Simulation summary

MgFe4Ge6 [I-42m]
functional: r²SCAN
Fermi-level density of states: 0.13 per eV per atom

PtRhSn4 [P4/mmm, tetragonal]
functional: r²SCAN
Fermi-level density of states: 0.27 per eV per atom

BaCaGa3 [Cmcm, orthorhombic]
functional: r²SCAN
Fermi-level density of states: 0.67 per eV per atom

GaLaMgY [F-43m, cubic]
functional: r²SCAN
Fermi-level density of states: 0.66 per eV per atom

CGaTa2 [R-3m, rhombohedral]
functional: r²SCAN
Fermi-level density of states: 0.45 per eV per atom

Co6Nb5Ta2 [R-3m, rhombohedral]
functional: r²SCAN
Fermi-level density of states: 0.92 per eV per atom

Cl2Cu3F6Ge [C2/m, monoclinic]
functional: r2SCAN+U
Fermi-level density of states: 0.20 per eV per atom

InY5Zn4 [P4/mmm, tetragonal]
functional: r²SCAN
Fermi-level density of states: 0.84 per eV per atom

ordered Y3CTe0.5S1.5 [C2/m, monoclinic]
functional: r²SCAN
Fermi-level density of states: 0.30 per eV per atom

MoPd2Pt [I4/mmm, tetragonal]
functional: r²SCAN
Fermi-level density of states: 0.60 per eV per atom

La2Pt4Zn5 [Fmmm, orthorhombic]
functional: r²SCAN
Fermi-level density of states: 0.37 per eV per atom

GaNbRh [P-62m, hexagonal]
functional: r²SCAN
Fermi-level density of states: 0.51 per eV per atom

MnRh4Sn3Sr2 [P-4m2, tetragonal]
functional: r²SCAN
Fermi-level density of states: 0.43 per eV per atom

Au2PtZn7 [P3m1, trigonal]
functional: r²SCAN
Fermi-level density of states: 0.26 per eV per atom

NiSTe [P3m1, trigonal]
functional: r2SCAN+rVV10
Fermi-level density of states: 0.39 per eV per atom

PdRhSi2 [Pmc21, orthorhombic]
functional: r²SCAN
Fermi-level density of states: 0.25 per eV per atom